Ag3NiLa4 in P4/mmm; r2SCAN; ρλ along the worst axis 15.9 ×10⁻¹⁶ Ω m²
C substituting for N at the Pt(311)/GaN(10-10) interface, 2.02 × 10¹⁴ atoms per square centimeter; r2SCAN (remark: an idealized interface; this method failed its lab check on Si and Ge); n-type Schottky barrier height 1.56 eV; p-type Schottky barrier height 0.80 eV